Calculated properties

| Crystal | Space group | Case | Theory | Result |
|---|---|---|---|---|
| TiV₃C₂P₂ | P3m1 | neutral vanadium vacancy (site 2 of 3), 32-atom cell | r2SCAN+D3(BJ) | density of states within about 0.4 eV of the Fermi level 0.389 states/eV per atom |
| HfMoCr4 | F-43m | Na substituting for Hf, 1 in 4 | DFT-r2SCAN | density of states within about 0.4 eV of the Fermi level 0.738 states/eV per atom |
| Lu₃ScNb₄Si₄ | I4mm | - | DFT-PBEsol | density of states within about 0.4 eV of the Fermi level 0.769 states/eV per atom; highest zone-centre vibration of the computed cell 330.1 cm⁻¹; energy of mixing from ScNbSi and LuNbSi in the P4/nmm structure 2.901 meV/atom |
| Ga₂Al₆N₄Sb₃As | Cm | +4.5% uniaxial strain along [010] | mBEEF | density of states within about 0.4 eV of the Fermi level 0.168 states/eV per atom |